At the r2SCAN level, Ge7S2SeTe4 (R3m) shows a cell volume V (hexagonal axes) of 1058 Å³ and a number of atoms in the cell of 42.
At the r2SCAN level, In2Ga3P3Se3 (Pmm2) shows a unit cell volume (11 atoms) of 267.7 Å³.